First-principles data

When BP in P63mc is calculated with PBE, the formation energy is -0.4 eV per atom. In experiments on BP (cubic, F-43m), the formation enthalpy is -29 kcal/mol (295 K, from violet phosphorus).
When Pb₂CdF₆ (lead cadmium fluoride) in P2₁/c, No. 14 is calculated with PBE, the formation energy is -2.3 eV per atom.